Computed values

Compound  Space group  Functional  Result
RaRbF6  Pm-3  PET-MAD-S 1.6 (machine-learned potential)  unit-cell volume 124.9 Å³; number of formula units Z 1; volume per atom 15.62 Å³
cubic perovskite barium titanate  -  SevenNet-0 (machine-learned potential)  unit-cell volume 65.71 Å³; number of atoms in the cell 5